Calculated properties

We ran r2SCAN meta-GGA on Y4CoSb [P21/m] and found that its volume per atom is 26.8 A^3/atom. When Rb3NbO4 [I-42m] (+1.5% biaxial strain in the (100) plane) is calculated with SevenNet-l3i5+D3(BJ) (machine-learned potential), the volume per atom is 24.5 A^3/atom.